AlIr5Mg2B2(100) surface [P4/mbm, No. 127], Mg termination above Ir; r²SCAN; work function 4.57 eV
Zn4Ca3Si4(010) surface [Immm, No. 71], Zn4Ca3Si4 termination above Zn4Ca3Si4; r²SCAN; work function 3.81 eV
Cu5Si(10-10) surface [P-62m, No. 189], a half layer of CuSi termination above 2 Cu; r²SCAN; work function 4.71 eV
In2Sc3Mg(110) surface [P4/mmm, No. 123], 10.0 Å film; r²SCAN+rVV10; work function 4.18 eV
In2Pd9Ta(113) surface [P4/mmm, No. 123]; r²SCAN; work function 4.74 eV
Zn4RhIrSi2, (11-20) slab, about 8 Å thick, with Pt for the outermost Ir; HSE06; work function 4.71 eV
ordered Ba0.75Sr0.25, (001) slab, about 14 Å thick ({110} on the underlying cubic axes); PBEsol; work function 2.51 eV
GaPdSrBa(11-20) surface [R3m, No. 160], 4.4 Å film; r²SCAN; work function 2.62 eV
Sn4NiLa2(010) surface [Amm2, No. 38], 6.8 Å film; PBEsol; work function 3.81 eV
Cu3Ti(102) surface [Pmmn, No. 59]; r²SCAN; work function 4.33 eV
FeGe2(312) surface [I4/mcm, No. 140]; r²SCAN; work function 4.41 eV
InMg2(11-20) surface [P-62m, No. 189], 2 Mg termination above 3 In; r²SCAN; work function 3.64 eV
Pd5MgTe(101) surface [P4/mmm, No. 123], a half layer of Pd termination above Pd and Pd; r²SCAN; work function 4.48 eV
ordered ZrIn0.5Al0.5(110) surface [P4/mmm, No. 123], 4.3 Å film; PBEsol; work function 3.70 eV
CoFe5(101) surface [Cmmm, No. 65]; r²SCAN; work function 4.13 eV
LiMgAg3 [P21/m], (112) surface; r²SCAN; work function 3.86 eV
Bi2PdZr6(11-20) surface [P-62m, No. 189], Zr termination above 2 Zr; r²SCAN; work function 3.77 eV
AgLaMgSi2(100) surface [I-4m2, No. 119], 8.5 Å film; HSE06; work function 3.68 eV
B27 FeB(001) surface, 5.9 Å film; PBEsol; work function 4.80 eV; vs observed: FeB (Pnma): work function 3.6 eV
Y2Se(10-11) surface [R-3m, No. 166]; r²SCAN; work function 2.79 eV
RuTcV6(116) surface [I4/mmm, No. 139]; r²SCAN; work function 4.36 eV
CsCl-type LaIn [Pm-3m], (100) surface, ending in In over La; r²SCAN; work function 4.10 eV
Ir6Sr4O19(111) surface [I23, No. 197], O termination above SrO3; r²SCAN; work function 4.79 eV
Ba2NF(10-10) surface [R-3m, No. 166], 5.7 Å film; r²SCAN+D3(BJ); work function 1.92 eV
HfZr5C4 [C2/m], (100) surface; r²SCAN; work function 3.11 eV
Ru3Zr2Sc(100) surface [P4/mmm, No. 123], a half layer of Ru termination above ScZr2; r²SCAN; work function 3.86 eV
RuIn3 [P42/mnm], (111) surface, ending in 2 In over Ru; r²SCAN; work function 4.21 eV
IrCo2(20-1) surface [Cm, No. 8], CoIr2 termination above 3 Co; r²SCAN; work function 5.24 eV
GaAuCu2(010) surface [Pmmn, No. 59], a half layer of Cu termination above AuGa; r²SCAN; work function 4.58 eV
Co2MgSi(001) surface [P4/mmm, No. 123], Co termination above Si; r²SCAN; work function 4.07 eV
Sn2InNi2Co2Sc(112) surface [P-4m2, No. 115]; r²SCAN; work function 4.25 eV
Bi6Pb3Ca3Te16(0001) surface [R-3m, No. 166]; r²SCAN+rVV10; work function 5.58 eV